Simulation summary

With GGA-PBEsol, we obtain for ThPt2B2C in I4/mmm, No. 139 a cell volume V (Z = 2) of 156.6 Å³.